We ran PET-MAD-S 1.6 (machine-learned potential) on LiCuS in Cmcm and found that its conventional cell volume is 176.0 Å³, its number of formula units Z is 4 and its volume per atom is 14.67 Å³. We ran r2SCAN on Al₁₀Co₂La in Cmcm, no. 63 and found that its conventional cell volume is 817.4 Å³, its number of atoms in the cell is 52 and its volume per atom is 15.72 Å³. We ran r²SCAN-L on c-N₄Zr₃ and found that its conventional cell volume (28 atoms) is 311.1 Å³. We ran SevenNet-0 (machine-learned potential) on Co₂Ge₃MoTi₃ in Amm2, no. 38 and found that its conventional cell volume is 261.3 Å³, its number of atoms in the cell is 18 and its volume per atom is 14.52 Å³. When ordered Zr₂As₀.₅P₀.₅ in Imma, no. 74 is calculated with HSE06, the conventional cell volume (24 atoms) is 454.9 Å³. We ran r2SCAN on Na2Hg(SO4)2 in C2/c and found that its conventional cell volume (Z = 4) is 666.6 Å³ and its volume per atom is 12.82 Å³. We ran r2SCAN on CaPdSn₃ in I4mm, no. 107 and found that its conventional cell volume (Z = 2) is 255.4 Å³ and its volume per atom is 25.54 Å³. When S₃SeTe₅Y₆ in Cm, no. 8 is calculated with rev-vdW-DF2, the conventional cell volume (Z = 2) is 906.0 Å³ and the volume per atom is 30.20 Å³.